Computed values

When magnesium chromium oxide (MgCr5O8) (F-43m, #216) is calculated with PBEsol (remark: another spin order may be lower), the total spin moment is 16.00 μB per formula unit.

When CsK3Li12Si4O16 (I4/m, #87) is calculated with r2SCAN, the net magnetic moment is 0.00 μB per formula unit.

We ran r2SCAN on Li3SbS3 (R3c) and found that its magnetic moment per formula unit is 0.00 μB.

When cesium sodium cadmium oxide (CsNaCd3O4) (Cm, #8) is calculated with HSE06, the net moment is 0.00 μB/formula unit.

We ran HSE06+D3 on SnGeO3 (P21/c, #14) and found that its magnetic moment per formula unit is 0.00 μB.

When NiIn8Ga7Sb16 (Fmm2) is calculated with r2SCAN+rVV10, the total spin moment is 0.00 μB/formula unit.

When niobium boride (NbB3) (R-3m, #166) is calculated with r2SCAN, the net magnetic moment is 0.00 μB per formula unit.

We ran r2SCAN on NdAuGa3 intermetallic (I4mm, #107) (remark: 4f moments left out) and found that its total spin moment is 0.00 μB/formula unit.

When ZrNi6Zn intermetallic (P-6m2, #187) is calculated with HSE06 (remark: another spin order may be lower), the magnetic moment per formula unit is 1.79 μB.

When PdFe (Pm-3m) is calculated with PBEsol (remark: not the ground state), the magnetic moment is 3.38 μB per formula unit.

We ran HSE06 on calcium heptafluorotantalate (P21/m, #11) and found that its total spin moment per formula unit is 0.00 μB.

We ran r2SCAN on Zr2AuZn2Al3 intermetallic (Fmm2, #42) and found that its magnetic moment is 0.00 μB/formula unit.

When calcium titanium fluoride (CaTiF4) (R-3m, #166) is calculated with r2SCAN+U (remark: the magnetic order is undecided), the net moment per formula unit is 2.00 μB.

We ran r2SCAN+rVV10 on tungsten trifluoride (P63/mcm, #193) and found that its M_tot is 0.00 μB per formula unit.

When MgGe2B2O8 (P-1, #2) is calculated with r2SCAN+rVV10, the M_tot is 0.00 μB per formula unit.

We ran PBEsol on MnB4 (Immm) (remark: other calculations of this phase find no net moment) and found that its total spin moment is 0.53 μB per formula unit.

We ran r2SCAN+rVV10 on Cu2CdSiS4 (P-1, #2) and found that its total spin moment per formula unit is 0.00 μB.

When calcium gallium silicide (Ca3Ga2Si2) (Immm, #71) is calculated with r2SCAN, the net moment is 0.00 μB/formula unit.

When BeSiF6 (Imm2) is calculated with r2SCAN, the total spin moment per formula unit is 0.00 μB.

When indium telluride (InTe3) (Cmcm, #63) is calculated with r2SCAN+rVV10, the M_tot is 0.00 μB per formula unit.

When ThCr2Ge2C (P4/mmm, #123) is calculated with r2SCAN, the total magnetic moment per formula unit is 0.00 μB.

When Pd8Zn2P (P4/mmm) is calculated with r2SCAN, the net magnetic moment is 0.00 μB/formula unit.

When rubidium iron titanium oxide (Rb2FeTiO4) (I-4, #82) is calculated with r2SCAN+U, the total magnetic moment is 0.00 μB per formula unit.

We ran r2SCAN+U+rVV10 on lithium silver manganese chloride (Li3Ag3Mn2Cl10) (C2/m, #12) (remark: the magnetic order is undecided) and found that its magnetic moment is 0.00 μB per formula unit.